First-principles data

2H-GeSi was studied in MACE-MPA-0 (machine-learned potential), where its cell volume V equals 87.48 Å³ and its number of formula units Z equals 2.
tetragonal GeO2 was studied in SOGGA11, where its cell volume V (6 atoms) equals 57.17 Å³.